formula & symmetry & system & theory & ΔE_ads of undissociated O₂ at the RPBE level [eV] \\
\hline
K₂MgAu₉ & P2/m, #10 & (0 0 1)-oriented surface & RPBE & -0.78 \\